First-principles data

trigonal NiBeO₂ (P3m1, trigonal); DFT (PBEsol) (remark: other calculations of this phase find no net moment); total magnetic moment per formula unit: 2.00 μB
tetragonal ZrFe₂BaO₆ (P4/mmm, tetragonal); rSCAN (remark: another spin order may be lower); total magnetic moment per formula unit: 7.76 μB